Simulation summary

[r2SCAN] Ra3Tc2O7 (space group I4/mmm, #139): mean Bader basin volume (Ra) = 25.1 Å³, mean Bader basin volume (Tc) = 10.6 Å³, mean Bader basin volume (O) = 12.5 Å³
[r²SCAN+U] CaMnP2O7 (space group P-1, #2): mean Bader basin volume (Ca) = 12.3 Å³, mean Bader basin volume (Mn) = 10.3 Å³, mean Bader basin volume (P) = 2.8 Å³, mean Bader basin volume (O) = 14.6 Å³
[r²SCAN+rVV10] Tl4Nd3TmS8 (space group R-3m): mean Bader basin volume (Tl) = 30.1 Å³, mean Bader basin volume (Nd) = 19.0 Å³, mean Bader basin volume (Tm) = 14.8 Å³, mean Bader basin volume (S) = 29.9 Å³
[r2SCAN] TlReF6 (space group C2/m, #12): mean Bader basin volume (Tl) = 28.5 Å³, mean Bader basin volume (Re) = 10.2 Å³, mean Bader basin volume (F) = 15.6 Å³